{"compound": "AgCu2AuSn2", "space_group": "No. 107", "system": "(100) surface plane, slab thickness = 6.2 Å", "method": "DFT-PBEsol", "surface energy [J/m2]": 0.93}
{"compound": "Zr3Cd", "space_group": "No. 123", "system": "(101) surface plane", "method": "DFT (r2SCAN)", "surface energy [J/m2]": 1.66}
{"compound": "Si5C", "space_group": "P3m1", "system": "(11-20) surface, 3.6 Å film", "method": "DFT-PBEsol", "remark": "doubtful: it includes the strain energy of another functional's geometry", "surface energy [J/m2]": 0.87}
{"compound": "ThAu2In", "space_group": "Fm-3m", "system": "(111) surface", "method": "DFT-PBE", "surface energy [J/m2]": 0.93}
{"compound": "ZrTiNbN3", "space_group": "No. 44", "system": "(010) surface plane, slab thickness = 8.8 Å", "method": "DFT (r2SCAN)", "surface energy [J/m2]": 1.49}
{"compound": "Ba3GaN3", "space_group": "No. 176", "system": "(0001) surface plane, slab thickness = 14.2 Å", "method": "PET-MAD-S 1.6 (machine-learned potential)", "surface energy [J/m2]": 0.48}
{"compound": "Ge3C", "space_group": "P63mc", "system": "(11-20) surface, 5.5 Å film", "method": "PET-OMAD-S (machine-learned potential)", "surface energy [J/m2]": 0.81}
{"compound": "Ba2PdBi", "space_group": "Fm-3m", "system": "(211) surface", "method": "r2SCAN+rVV10", "surface energy [J/m2]": 0.47}
{"compound": "ilmenite-type magnesium metagermanate", "space_group": "No. 148", "system": "(0001) surface plane, slab thickness = 13.9 Å", "method": "rigid-ion Morse (force field)", "surface energy [J/m2]": 1.22}
{"compound": "Th3P4", "space_group": "I-43d", "system": "(310) surface", "method": "DFT (r2SCAN)", "remark": "may be polar", "surface energy [J/m2]": 1.31}
{"compound": "VNbO4", "space_group": "No. 119", "system": "(100) surface plane, slab thickness = 7.7 Å", "method": "MACE-MPA-0 (machine-learned potential)", "surface energy [J/m2]": 0.69}
{"compound": "zinc blende cadmium sulfide", "space_group": "No. 216", "system": "(110) surface plane, slab thickness = 8.2 Å", "method": "DFT-PBEsol", "surface energy [J/m2]": 0.42}
{"compound": "Pt2In3", "space_group": "No. 164", "system": "(0001) surface plane", "method": "DFT-PBE", "surface energy [J/m2]": 0.84}
{"compound": "thallium bismuth telluride", "space_group": "No. 166", "system": "(11-20) surface plane, slab thickness = 9.0 Å", "method": "DFT-PBEsol", "surface energy [J/m2]": 0.33}
{"compound": "YAlO3", "space_group": "Imma", "system": "(130) surface", "method": "DFT (r2SCAN)", "surface energy [J/m2]": 1.78}
{"compound": "K2PtPb", "space_group": "No. 63", "system": "(100) surface plane", "method": "r2SCAN+rVV10", "surface energy [J/m2]": 0.10}